DFT results

PBEsol predicts that AlRh [Cmmm] has a conventional cell volume of 52.50 Å³ and a number of formula units Z of 2.